Computed values

NbCoSe2 [P-4m2]
functional: vdW-DF-cx
cell volume V: 81.07 Å³
number of formula units Z: 1

Zn2SiO4-III [Pnma, No. 62]
functional: r²SCAN
cell volume V (28 atoms): 346.6 Å³

Mg2Sn2SSe3 [Pmm2]
functional: HISS
cell volume V: 188.9 Å³
number of atoms in the cell: 8

Ba2SrCa7Cd2 [I4mm, No. 107]
functional: GGA-PBEsol
cell volume V (24 atoms): 949.0 Å³
volume per atom: 39.54 Å³

KBr4Cl [Cmcm, No. 63]
functional: r2SCAN+rVV10
cell volume V (24 atoms): 872.4 Å³

antifluorite Li2Te
functional: PET-MAD-S 1.6 (machine-learned potential)
cell volume V (Z = 4): 274.0 Å³

Fe6NiGaN2 [Fm-3m, No. 225]
functional: r²SCAN
cell volume V (Z = 4): 432.4 Å³

Sn3Te4 [Cmmm, No. 65]
functional: r²SCAN
cell volume V: 469.4 Å³
number of formula units Z: 2